{"compound": "AlGeS3Tl", "space_group": "P21/m", "system": "magnesium-on-aluminum substitution, in the growth that favours it most", "method": "r2SCAN with HSE06 band edges", "formation energy at the VBM for charge state 0 [eV]": 0.41, "formation energy at the VBM for charge state -1 [eV]": 0.42}
{"compound": "Cl8Co2RbSb", "space_group": "R-3", "method": "HSE06", "calculated direct gap Eg^dir [eV]": 3.81, "calculated E_gap with SO coupling [eV]": 3.70}
{"compound": "LaP2Pt2", "space_group": "P4/nmm", "method": "r2SCAN", "mean atoms-in-molecules (AIM) charge on La [e]": 1.67, "mean atoms-in-molecules (AIM) charge on Pt [e]": -0.62, "mean atoms-in-molecules (AIM) charge on P [e]": -0.22}
{"compound": "Ge2P4Sr3", "space_group": "P21/c", "method": "r2SCAN+rVV10", "46 component of the elastic stiffness tensor in Voigt notation [GPa]": 10.5}
{"compound": "Au5Ge2Sr4", "space_group": "P2/m", "method": "r2SCAN", "real relative permittivity (n² − k²) at 633 nm": -8.1, "absorptive part ε2 of the complex permittivity for 633 nm light": 10}
{"compound": "double perovskite CoLa2O6Ti", "system": "at 600 K", "method": "r2SCAN+U", "a-axis lattice thermal conductivity of a single 100 nm grain [W/(m K)]": 1.9, "lattice thermal conductivity along the b axis within a single 100 nm grain [W/(m K)]": 1.7, "single-grain lattice thermal conductivity κl (c axis, 100 nm grain) [W/(m K)]": 1.9}
{"compound": "HfSiO4", "space_group": "I41/amd", "system": "Al on Si's site", "method": "HSE06", "total magnetisation (charge state +1) [μ_B]": 2, "total magnetisation (charge state 0) [μ_B]": 1, "total magnetisation (charge state -1) [μ_B]": 0}
{"compound": "Ag2BeS4Si", "space_group": "I-4", "system": "silicon vacancy defect, in the growth that favours it most", "method": "r2SCAN with HSE06 band edges", "remark": "further charges may be stable", "formation energy at the VBM for charge state +2 [eV]": 0.88, "formation energy at the VBM for charge state +1 [eV]": 1.59, "formation energy at the VBM for charge state 0 [eV]": 2.49, "formation energy at the VBM for charge state -2 [eV]": 5.35, "formation energy at the VBM for charge state -3 [eV]": 7.31, "formation energy at the VBM for charge state -4 [eV]": 10.02}
{"compound": "B2NRh2Sr", "space_group": "I4/mmm", "system": "at 10 GPa", "method": "optB88-vdW", "min. optical phonon freq. at Γ (imag. as negative) [cm⁻¹]": 136.8}
{"compound": "SiGe (001)/MgAu interface", "method": "r2SCAN with HSE06 band edges", "remark": "this method failed its lab check", "n-type SBH [eV]": 0.69, "p-type SBH [eV]": 0.35}
{"compound": "Ba2ZnSi2O7", "space_group": "C2/c", "system": "Li on Zn's site", "method": "r2SCAN with HSE06 band edges", "remark": "further charges may be stable", "emission FWHM at room temperature for electron capture in charge state 0 [eV]": 0.77}
{"compound": "ClCoTe", "space_group": "C2/m", "method": "r2SCAN+rVV10", "exfoliation energy (E_exf) [meV/Å²]": 18.6, "E_exf [meV/atom]": 68, "monolayer IP [eV]": 5.70}
{"compound": "Sc2Pd3Sn2", "space_group": "R3m", "system": "(11-20) surface, 11.3 Å film", "method": "PET-OMat-S (machine-learned potential)", "surface energy per unit area [J/m^2]": 1.07}
{"compound": "CuAu-type In0.5Ga0.5As", "system": "carbon-on-arsenic substitution neighboring a zinc-on-gallium substitution, an ordered alloy", "method": "HSE06", "remark": "at or just beyond a band edge in HSE06", "(-/2-) thermodynamic transition level above the valence band edge [eV]": -0.09, "(-/2-) thermodynamic transition level below the conduction band edge [eV]": 0.71}
{"compound": "AgAuBr3", "space_group": "P-1", "method": "r2SCAN+rVV10", "magnitude of the spin contribution to the gold magnetic moment in the presence of SOC [μ_B]": 0.19}
{"compound": "Cu4IrTi", "space_group": "F-43m", "system": "+1.2% biaxial strain in the (001) plane", "method": "HISS", "atomic volume [A^3/atom]": 12.7}
{"compound": "ordered Hf0.75Ti0.25S2", "system": "nanosheet", "method": "HSE06", "calculated bandgap [eV]": 1.60}
{"compound": "Cd2CuF9K3", "space_group": "C2/m", "method": "r2SCAN+U", "Cu-site Vzz [×10²¹ V/m²]": 28.4, "ηQ(Cu)": 0.01, "magnitude of CQ(Cu) [MHz]": 151, "highest nuclear quadrupole resonance frequency of copper [MHz]": 75.6, "Cd-site Vzz [×10²¹ V/m²]": 3.23, "ηQ(Cd)": 0.50}
{"compound": "CuHgIS", "space_group": "Pna21", "method": "r2SCAN and r2SCAN+rVV10", "high-frequency dielectric constant": 7.51, "ionic part of the relative permittivity": 5.81, "real part of the refractive index": 2.74, "double refraction": 0.296, "normal-incidence reflectivity from ε∞": 0.217, "electronic polarizability [Å³ per formula unit]": 16.9}
{"compound": "ClHOTh", "space_group": "R-3m", "system": "nanosheet, 2 layers", "method": "r2SCAN+D3(BJ)", "energy of cleavage [J/m^2]": 0.24}
{"compound": "AlMg2Pd3", "space_group": "P-3m1", "method": "r2SCAN", "remark": "metallic, and in good metals electrons carry most of the heat", "B/G": 3.10, "compressional wave velocity [km s⁻¹]": 4.96, "transverse acoustic velocity [km s⁻¹]": 2.36, "average sound velocity [km s⁻¹]": 2.65, "TD [K]": 319, "minimum lattice thermal conductivity [W/(m K)]": 0.88}
{"compound": "KO2Tl", "space_group": "R-3m", "method": "r2SCAN", "atomic volume [A^3/atom]": 15.7}
{"compound": "C15H6BrNO3", "space_group": "P-1", "method": "HSE06", "calculated bandgap [eV]": 2.23}
{"compound": "Ca2CuO8P2", "space_group": "C2/m", "method": "r2SCAN+U", "T_ord (mean field) [K]": 43, "ΘCW [K]": -44, "width of the magnon spectrum [meV]": 23, "spin-wave velocity along the fastest direction [km s⁻¹]": 17}
{"compound": "Al4Co3MnNi", "space_group": "Cmmm", "method": "r2SCAN", "atomic volume [A^3/atom]": 11.8}
{"compound": "Ga5HfLa3O14", "space_group": "P321", "system": "electron carriers", "method": "r2SCAN+SOC", "peak τ-scaled power factor σS²/τ at room temperature [×10¹⁰ W/(m K² s)]": 2.7, "peak τ-scaled power factor σS²/τ at 600 K [×10¹⁰ W/(m K² s)]": 7.4, "peak τ-scaled power factor σS²/τ at 900 K [×10¹⁰ W/(m K² s)]": 13}
{"compound": "LiTiTe2", "space_group": "P-3m1", "system": "(10-10) surface, 10.1 Å film", "method": "r2SCAN", "vacuum work function [eV]": 4.69}
{"compound": "γ-titanium monoaluminide", "space_group": "P4/mmm", "method": "r2SCAN", "electronic density of states near the Fermi level (within about 0.2 eV) [states/eV per atom]": 0.790, "mean Fermi speed [10⁵ m/s]": 4.109, "arithmetic mean of the Voigt and Reuss shear moduli [GPa]": 76.75, "Young's modulus (Voigt–Reuss–Hill average) [GPa]": 190.1, "elastic modulus C11 [GPa]": 211.8, "elastic modulus C12 [GPa]": 64.52, "measured": "TiAl (L1_0, P4/mmm): Young's modulus = 173 GPa (298 K); TiAl (γ, P4/mmm): shear modulus = 75.7 GPa (298 K)"}
{"compound": "LaMgPt2Zn2", "space_group": "P-3m1", "method": "r2SCAN", "ε″ (interband, 0.5 eV)": 44, "ε″ (interband, 0.75 eV)": 44, "ε″ (interband, 1 eV)": 38, "ε″ (interband, 1.25 eV)": 29, "ε″ (interband, 1.5 eV)": 22, "ε″ (interband, 2 eV)": 19}
{"compound": "As2BCs2Rb", "space_group": "C2/c", "method": "r2SCAN+rVV10", "46 component of the elastic stiffness tensor in Voigt notation [GPa]": 0.4}
{"compound": "F2Ga2GeO4", "space_group": "Pnma", "method": "r2SCAN", "magnitude of CQ(Ge) [MHz]": 5.69, "highest nuclear quadrupole resonance frequency of germanium [MHz]": 0.891, "F-site Vzz [×10²¹ V/m²]": 12.4, "ηQ(F)": 0.23}
{"compound": "calcium metavanadate", "space_group": "C2/m", "system": "+1% uniaxial strain along [001], other dimensions held", "method": "MACE-MPA-0 (machine-learned potential)", "remark": "doubtful: it relaxed to a cell whose proportions differ from the given one's by over 8%", "energy relative to the unstrained structure [meV/atom]": 0.496, "σ_uniaxial (tensile > 0) [GPa]": 0.977}